{"formula": "rhombohedral Hf3B2C2", "sg": "R-3m", "xc": "DFT (r2SCAN)", "unit cell volume (hexagonal axes) [Å³]": 239.6, "number of formula units Z": 3, "volume per atom [Å³]": 11.41}
{"formula": "monoclinic Cu2MgTiO4", "sg": "C2/c", "xc": "DFT (r2SCAN)", "unit cell volume (Z = 4) [Å³]": 361.3, "volume per atom [Å³]": 11.29}
{"formula": "monoclinic Sr12Ca4BiAs3Te10", "sg": "Pm", "xc": "r2SCAN+rVV10", "unit cell volume (Z = 1) [Å³]": 1064}
{"formula": "orthorhombic MgCd3O4", "sg": "Pmmm", "xc": "DFT (PBEsol)", "unit cell volume (8 atoms) [Å³]": 98.02}
{"formula": "C54 titanium disilicide", "xc": "PET-OMat-S (machine-learned potential)", "unit cell volume [Å³]": 339.4, "number of atoms in the cell": 24}
{"formula": "orthorhombic Ca3Pd4Bi8", "sg": "Pbam", "xc": "revTPSS", "unit cell volume (30 atoms) [Å³]": 764.1, "volume per atom [Å³]": 25.47}
{"formula": "Tl3TaO4", "sg": "P63", "xc": "hybrid DFT (HSE06)", "unit cell volume (16 atoms) [Å³]": 445.0}
{"formula": "monoclinic Ga3BN2Sb2", "sg": "Pm", "xc": "r2SCAN+D3(BJ)", "unit cell volume (8 atoms) [Å³]": 134.5, "volume per atom [Å³]": 16.81}
{"formula": "cubic zinc metal", "sg": "Fm-3m", "xc": "r2SCAN+SOC", "unit cell volume (4 atoms) [Å³]": 57.10}
{"formula": "Li6C3Cl2", "sg": "P21/c", "xc": "hybrid DFT (HSE06)", "unit cell volume [Å³]": 306.5, "number of atoms in the cell": 22}
{"formula": "rhombohedral SrCd(CO3)2", "sg": "R-3", "xc": "DFT (r2SCAN)", "unit cell volume (hexagonal axes) [Å³]": 386.1, "number of atoms in the cell": 30}
{"formula": "tetragonal Ta3NbCr8", "sg": "P-4m2", "xc": "PET-OMat-S (machine-learned potential)", "unit cell volume (12 atoms) [Å³]": 166.6, "volume per atom [Å³]": 13.88}
{"formula": "rhombohedral RbLaSe2", "sg": "R-3m", "xc": "r2SCAN+rVV10", "unit cell volume (hexagonal axes, 12 atoms) [Å³]": 404.9}
{"formula": "tetragonal Cd5SSe4", "sg": "I-4m2", "xc": "PET-MAD-S 1.6 (machine-learned potential)", "unit cell volume [Å³]": 562.1, "number of formula units Z": 2, "volume per atom [Å³]": 28.10}
{"formula": "orthorhombic Ir5Pd", "sg": "Cmmm", "xc": "DFT (r2SCAN)", "unit cell volume (12 atoms) [Å³]": 171.7}
{"formula": "monoclinic MgNiFeSnSe4", "sg": "Pm", "xc": "r2SCAN+rVV10", "unit cell volume (Z = 2) [Å³]": 348.5, "volume per atom [Å³]": 21.78}
{"formula": "rhombohedral MgLa2MoO6", "sg": "R-3", "xc": "SevenNet-l3i5 (machine-learned potential)", "unit cell volume (hexagonal axes, 30 atoms) [Å³]": 390.6}
{"formula": "Fr4RbBr5", "sg": "Immm", "xc": "hybrid DFT (HSE06)", "unit cell volume (Z = 2) [Å³]": 1014, "volume per atom [Å³]": 50.70}
{"formula": "C15 HoPt2", "xc": "HSEsol", "unit cell volume (24 atoms) [Å³]": 428.6, "volume per atom [Å³]": 17.86}
{"formula": "B2 nickel monoaluminide", "sg": "Pm-3m", "xc": "DFT (PBEsol)", "unit cell volume [Å³]": 23.45, "number of atoms in the cell": 2}
{"formula": "trigonal Nb2SnO6", "sg": "P-3m1", "xc": "PET-MAD-S 1.6 (machine-learned potential)", "unit cell volume (9 atoms) [Å³]": 102.5}
{"formula": "orthorhombic Cu2CdSiS2Te2", "sg": "Fmm2", "xc": "PET-OMat-S (machine-learned potential)", "unit cell volume (Z = 4) [Å³]": 763.0, "volume per atom [Å³]": 23.84}
{"formula": "trigonal WMo2N3", "sg": "P-3m1", "xc": "PET-OMat-S (machine-learned potential)", "unit cell volume (Z = 2) [Å³]": 121.2, "volume per atom [Å³]": 10.10}
{"formula": "rhombohedral Sc15W16SbN48", "sg": "R3", "xc": "r2SCANh", "unit cell volume (hexagonal axes) [Å³]": 2774, "number of atoms in the cell": 240}